Simulation summary

With r²SCAN+rVV10 shifted to the HSE06 gap, we obtain for C<sub>9</sub>H<sub>20</sub>N<sub>4</sub> (Cmc2<sub>1</sub>) a refractive index n (λ → ∞) of 1.65, a clamped-ion dielectric permittivity ε(∞) of 2.71, a refractive index n (λ = 589 nm) of 1.67, a birefringence Δn at long wavelengths of 0.179, a birefringence Δn at 589 nm of 0.199 and a reciprocal dispersive power of 45.

With r²SCAN+U shifted to the HSE06 gap, we obtain for Sn<sub>2</sub>MnF<sub>6</sub> (C2/c) a refractive index n (λ → ∞) of 1.67, a clamped-ion dielectric permittivity ε(∞) of 2.78, a refractive index n (λ = 589 nm) of 1.70, a birefringence Δn at long wavelengths of 0.031, a birefringence Δn at 589 nm of 0.040 and a reciprocal dispersive power of 26.

With r²SCAN+rVV10 shifted to the HSE06 gap, we obtain for Na<sub>2</sub>SnO<sub>6</sub>H<sub>6</sub> (R-3) a refractive index n (λ → ∞) of 1.58, a clamped-ion dielectric permittivity ε(∞) of 2.49, a refractive index n (λ = 589 nm) of 1.59, a birefringence Δn at long wavelengths of 0.005, a birefringence Δn at 589 nm of 0.011 and a reciprocal dispersive power of 55. As measured, Na2SnO6H6 (R-3) has a refractive index of 1.568 (at 589 nm, middle principal value).

With r²SCAN+U shifted to the HSE06 gap, we obtain for AuFeF<sub>6</sub> (R-3) a refractive index n (λ → ∞) of 1.84, a clamped-ion dielectric permittivity ε(∞) of 3.38, a refractive index n (λ = 589 nm) of 1.92, a birefringence Δn at long wavelengths of 0.047, a birefringence Δn at 589 nm of 0.057 and a reciprocal dispersive power of 13.

With r²SCAN shifted to the HSE06 gap, we obtain for IrCu<sub>3</sub>Cs<sub>2</sub>F<sub>12</sub> (R-3m) a refractive index n (λ → ∞) of 1.64, a clamped-ion dielectric permittivity ε(∞) of 2.68, a refractive index n (λ = 589 nm) of 1.76, a birefringence Δn at long wavelengths of 0.060, a birefringence Δn at 589 nm of 0.195 and a direct-transition absorption onset at α = 1 × 10⁴ cm⁻¹ of 2.20 eV.

Calculations on SnScRbBr<sub>6</sub> (P312) with r²SCAN+rVV10 shifted to the HSE06 gap yield a refractive index n (λ → ∞) of 1.93, a clamped-ion dielectric permittivity ε(∞) of 3.74, a refractive index n (λ = 589 nm) of 2.02, a birefringence Δn at long wavelengths of 0.098, a birefringence Δn at 589 nm of 0.139 and a reciprocal dispersive power of 13.

Calculations on Pb<sub>2</sub>Cs<sub>3</sub>Br<sub>3</sub>Cl<sub>4</sub> (Immm) with r²SCAN shifted to the HSE06 gap with spin–orbit coupling yield a refractive index n (λ → ∞) of 1.95, a clamped-ion dielectric permittivity ε(∞) of 3.81, a refractive index n (λ = 589 nm) of 2.14, a birefringence Δn at long wavelengths of 0.128, a birefringence Δn at 589 nm of 0.281 and a direct-transition absorption onset at α = 1 × 10⁴ cm⁻¹ of 1.84 eV.

Calculations on NaBaFeAmO6 (F-43m) with r²SCAN+U shifted to the HSE06 gap yield a refractive index n (λ → ∞) of 2.58, a clamped-ion dielectric permittivity ε(∞) of 6.65, a refractive index n (λ = 589 nm) of 2.57, a direct-transition absorption onset at α = 1 × 10⁴ cm⁻¹ of 1.79 eV, a theoretical absorption onset relative to the band gap of 0.18 eV and a direct-transition absorption onset at α = 10 × 10⁴ cm⁻¹ of 1.82 eV.